Cs2LiYbAt6 [Fm-3m] by r²SCAN+rVV10 -> total spin moment 0.00 μB/formula unit
triclinic CuC<sub>10</sub>N<sub>4</sub>H<sub>4</sub>S<sub>4</sub>Cl<sub>2</sub> [P-1] by r²SCAN+rVV10 -> total magnetic moment 0.00 μB per formula unit
orthorhombic Sr<sub>2</sub>Fe<sub>2</sub>O<sub>5</sub> [Fmmm] by HSE -> net moment 0.00 μB/formula unit
CaCuMnSe$_{4}$Zn [Pm] by r²SCAN -> total spin moment per formula unit 0.00 μB
trigonal BTON [P3<sub>1</sub>21] by GGA-PBE -> total spin moment 0.00 μB/formula unit
tetragonal GaVWO<sub>6</sub> [P4<sub>2</sub>nm] by GGA-PBE -> total spin moment 0.00 μB per formula unit
monoclinic MnFe<sub>2</sub> [C2/m] by LDA -> magnetic moment 0.00 μB per formula unit
cubic NaLa<sub>2</sub>Ir [Fm-3m] by r²SCAN -> magnetic moment per formula unit 0.00 μB
rhombohedral V<sub>3</sub>Ru<sub>3</sub>Si<sub>2</sub> [R32] by r²SCAN+rVV10 -> M<sub>tot</sub> per f.u. 0.00 μ_B
orthorhombic K<sub>3</sub>PdO<sub>2</sub> [Pnnm] by r²SCAN -> net magnetic moment 0.00 μB per formula unit
orthorhombic CsCdP [Cmcm] by r²SCAN -> net magnetic moment 0.00 μB/formula unit
GaAl3As4 [P-43m] by r²SCAN+rVV10 -> magnetic moment 0.00 μB/formula unit